First-principles data

compound	space group	functional	remark	total spin moment per formula unit [μB]
TlB3O5	P212121	r2SCAN+rVV10	-	0.00
LiTaRe4	No. 216	DFT-r2SCAN	-	0.00
Zr2Te3Br	No. 11	r2SCAN+rVV10	-	0.00
Li2TcBr6	No. 12	r2SCAN+rVV10	-	0.00
BiSbO3	No. 74	DFT-r2SCAN	-	0.00
V2RhS4Se2	No. 156	DFT (LDA)	another spin order may be lower	1.15
Mg3HfO5	P-1	DFT-r2SCAN	-	0.00
Na3TaS4	No. 121	r2SCAN+rVV10	-	0.00